First-principles data

Cu6InGe in P4/mmm was studied in r²SCAN, where its elastic shear modulus equals 47 GPa and its E-modulus equals 126 GPa.